When the scandium tin phosphide Sc$_{2}$SnP (space group Cmcm) is calculated with r²SCAN, the mean atomic volume is 21.5 Å³/atom.
We ran r2SCAN+rVV10 on the rubidium sodium lithium selenide Rb$_{2}$NaLiSe$_{2}$ (space group Ibam) and found that its distance between the nearest lithium and selenium atoms is 2.71 angstrom, its distance between the nearest sodium and selenium atoms is 2.87 angstrom and its distance between the nearest rubidium and selenium atoms is 3.42 angstrom.
We ran r2SCAN+U on the manganese tantalum oxide Mn$_{2}$Ta$_{2}$O$_{7}$ (space group C2/m) (300 K) and found that its cubic anharmonic force as a percentage of the harmonic force at classical thermal displacements is 15, its percentage contribution of four-phonon processes to the scattering of heat-carrying phonons is 19 and its wave-like tunneling share of κ$_{L}$ in percent is 23.
When the point defect $\mathrm{Sc_{Cu}}$ in hexagonal delafossite CuScO$_{2}$ (defect formation energy minimized over growth conditions) is calculated with r2SCAN with HSE06 band edges (remark: further charges may be stable), the formation energy at the VBM for charge state +2 is 1.56 eV, the formation energy at the VBM for charge state +1 is 3.59 eV, the formation energy at the VBM for charge state 0 is 6.08 eV, the formation energy at the VBM for charge state -1 is 8.82 eV, the formation energy at the VBM for charge state -2 is 11.64 eV and the formation energy at the VBM for charge state -3 is 14.74 eV.
When the francium sodium silver sulfide Fr$_{4}$NaAg$_{3}$S$_{4}$ (space group C2/m) is calculated with PBEsol, the conduction-band effective mass is 0.63 m₀.
We ran r²SCAN on Sm4Si2O7S3 (space group I41/amd) (at 300 K) and found that its a-axis lattice thermal conductivity is 1.4 W m⁻¹ K⁻¹, its κ$_{lat}$ (b axis) is 1.4 W m⁻¹ K⁻¹ and its lattice thermal conductivity along the c axis is 1.2 W m⁻¹ K⁻¹.
We ran r²SCAN on the ruthenium palladium nickel germanide RuPd$_{2}$NiGe$_{2}$ (space group P$\bar{4}$m2) (uniaxial [001] strain of +1%) and found that its mean atomic volume is 14.4 Å³/atom.
When the point defect $\mathrm{As_{Ge}}$ in orthorhombic Ca$_{2}$Ge (defect formation energy minimized over growth conditions) is calculated with r2SCAN with HSE06 band edges, the energy of defect formation with the Fermi level at the gap centre is 0.06 eV.